DFT results

cubic ordered CdSe0.75S0.25 (P-43m) by DFT (PBEsol) -> E_form -0.6 eV per atom
HfTcH (P4/mmm) by DFT (PBEsol) -> E_form -0.4 eV per atom
rhombohedral KNO3 (R3m) by r2SCAN+rVV10 -> E_form -1.1 eV per atom; vs experimental value: KNO3 (rhomb): formation enthalpy = -494.5 kJ/mol (298 K)
trigonal AlLiH4 (P3121) by DFT (r2SCAN) -> E_form -0.2 eV per atom; vs experimental value: AlLiH4 (P21/c): formation enthalpy = -116.3 kJ/mol (298.15 K)
YTcSi (P4/nmm) by DFT (PBEsol) -> E_form -0.6 eV per atom
rhombohedral AgYSe2 (R-3m) by r2SCAN+rVV10 -> E_form -1.4 eV per atom
orthorhombic GaCdPS (Pmn21) by hybrid DFT (HSE06) -> E_form -0.6 eV per atom
monoclinic ordered Ta0.5Nb1.5CN (Pm) by DFT (PBE) (remark: doubtful: it includes the strain energy of another functional's geometry) -> E_form -0.7 eV per atom
orthorhombic SmTeI (Pmmn) by DFT (PBE) -> E_form -1.4 eV per atom
cubic NbHfSrNaO6 (F-43m) by DFT (r2SCAN) -> E_form -3.2 eV per atom
orthorhombic InLaSr2S4 (Cmmm) by r2SCAN+rVV10 -> E_form -2.0 eV per atom
Ca3UAs4 (I4/mmm) by r2SCAN+rVV10 -> E_form -1.2 eV per atom
Ba3AsI3 perovskite by DFT (r2SCAN) -> E_form -1.8 eV per atom
orthorhombic ordered Cs0.5Na0.5HgP (Ibam) by DFT (r2SCAN) -> E_form -0.3 eV per atom
ScTa2CoB4 (Immm) by DFT (r2SCAN) -> E_form -0.5 eV per atom
tetragonal Na3AsS4 (P-421c) by DFT (r2SCAN) -> E_form -0.9 eV per atom
cubic SnMn2Sc (Fm-3m) by DFT (r2SCAN) -> E_form -0.2 eV per atom
TaON (P4/nmm) by DFT (r2SCAN) -> E_form -1.9 eV per atom
cubic ZnAc2GeO6 (Fm-3m) by DFT (r2SCAN) -> E_form -2.8 eV per atom
hexagonal GaAuMg (P-62m) by DFT (PBE) -> E_form -0.4 eV per atom
Y2MgCdPb2 (Immm) by DFT (r2SCAN) -> E_form -0.5 eV per atom
tetragonal Pb2RbCl5 (I4/mcm) by DFT (PBEsol) -> E_form -1.4 eV per atom
AgZn5 (Cmmm) by DFT (r2SCAN) -> E_form 0.0 eV per atom
LaVON2 (Pma2) by r2SCAN+D4 -> E_form -2.1 eV per atom
orthorhombic Cu2MgCa6 (Immm) by DFT (r2SCAN) -> E_form -0.1 eV per atom
trigonal MoZrN (P3m1) by DFT-LDA -> E_form -1.2 eV per atom
InCl3 (P63/mcm) by r2SCAN+rVV10 -> E_form -1.4 eV per atom; vs experimental value: InCl3 (C2/m): formation enthalpy = -128.4 kcal/mol, or -1.392 eV/atom (298 K)
triclinic Ho3Na2F11 (P1) by DFT (PBEsol) -> E_form -3.8 eV per atom
hexagonal GaPtPa (P-62m) by DFT (r2SCAN) -> E_form -0.9 eV per atom
orthorhombic GaIrEu (Pnma) by DFT (r2SCAN) -> E_form -0.7 eV per atom
cubic GaCr2Lu (Fm-3m) by r2SCAN+rVV10 -> E_form -0.2 eV per atom
cubic perovskite CdRbF3 by DFT (r2SCAN) -> E_form -2.7 eV per atom